{"compound": "RbNbCl6", "space_group": "R-3m, no. 166", "system": "I substitutional on Cl, 1/24 substitution", "method": "DFT (PBEsol)", "average nearest-neighbor distance at the doped site [angstrom]": 2.655, "atomic volume change ΔΩ/Ω0 [%]": 14.22}